Simulation summary

FePdTeO6 (P42nm, no. 102), (101) surface, terminated by O over Te, O and O, from the bulk band edges | DFT (r2SCAN) | surface ionization energy: 5.81 eV